Calculated properties

crystal	symmetry	case	functional	remark	result
alpha-quartz silica	-	As_Si–Mg_Si center	HSE	the host may rearrange around As_Si–Mg_Si(+2); the host may rearrange around Mg_Si(+1); a lower state of Mg_Si(+1) may be missing	binding energy (positive if they attract) (As_Si(+1) + Mg_Si(+1) → As_Si–Mg_Si(+2)) 0.43 eV
CaZnOSe	No. 186	-	r²SCAN	-	mean phonon frequency (Ca) 190 cm-1; mean phonon frequency (Zn) 162 cm-1; mean phonon frequency (O) 378 cm-1; mean phonon frequency (Se) 150 cm-1
CeAgNSe	No. 129	-	r2SCAN shifted to the HSE06 gap	-	refractive index at long wavelengths 3.27; electronic permittivity 10.7; refractive index at 589 nm 4.28; birefringence at long wavelengths 0.017; birefringence at 589 nm 0.340; onset of direct absorption at 1 per μm 1.65 eV
LuBi₃O₆	No. 159	-	r²SCAN	-	density 9.89 g/cm³; energy above competing phases 200 meV/atom; cohesive energy 4.55 eV/atom